First-principles data

When CuAgBiF8 (Cm) is calculated with rev-vdW-DF2 (remark: doubtful: the cell and its end members may not have kept one structure), the mixing enthalpy with respect to C2/m Ag2BiF8 and C2/m Cu2BiF8 is 7.511 meV atom⁻¹.